Simulation summary

[r2SCAN+rVV10] Ba₁₀Bi₄O₃ [I4/mmm, tetragonal], (103) surface, terminated by a half-occupied layer of Ba, with BaO beneath: mean in-plane tensile surface stress = 0.4 N/m
[r2SCAN meta-GGA] zircon terbium orthovanadate: high-frequency dielectric constant = 3.98, lattice contribution to the permittivity ε_latt = 6.90, refr. index = 2.00, refractive index anisotropy (Δn) = 0.193, normal-incidence reflectance below the band gap = 0.110, clamped-ion polarisability = 9.59 Å³ per formula unit
[r2SCAN+rVV10] Mg₅Te₄S [P3m1, trigonal]: ω_max = 389 cm⁻¹, maximum ωLO(Γ) = 389 cm⁻¹, mean phonon frequency = 173 cm⁻¹, equivalent Debye temperature for the first phonon frequency moment = 332 K, maximum phonon gap = 35 cm⁻¹, vibrational zero-point energy = 32.2 meV per atom
[r2SCAN meta-GGA] Rh₂GeBi [Pmc2₁, orthorhombic]: resistivity × MFP, worst axis = 61.2 ×10⁻¹⁶ Ω m²